Calculated properties

Formula, Space group, Method, Remark, Magnetic moment per formula unit [μB]
Co₃PtNi₂, P3m1, r2SCAN meta-GGA, another spin order may be lower, 7.37
VSSe, P6₃mc, DFT-LDA, other calculations of this phase find no net moment, 0.57
Co₃Al, P6̄m2, WC, another spin order may be lower, 3.79
In₃TaO₇, C222₁, r2SCAN meta-GGA, -, 0.00